Simulation summary

Formula; Space group; Theory; Cell volume [Å³]; Number of formula units Z; Volume per atom [Å³]
tetragonal LiScPdGe; P4/nmm, No. 129; PET-OMat-S (machine-learned potential); 136.0; 2; 16.99